DFT results

Within DFT (PBEsol), ordered Ga0.2Al0.8Sb [Cm] is found to have a cell volume V (20 atoms) of 583.9 Å³.

cadmium telluride (CdTe) [P6_3mc] was studied in DFT (PBEsol), where its cell volume V equals 406.3 Å³, its number of formula units Z equals 6 and its volume per atom equals 33.86 Å³.

Within PET-MAD-S 1.6 (machine-learned potential), Y2Al3 [Cmcm] is found to have a cell volume V of 453.5 Å³ and a number of formula units Z of 4.

Sc4C3 [I-43d] was studied in hybrid DFT (HSE06), where its cell volume V equals 372.7 Å³ and its number of atoms in the cell equals 28.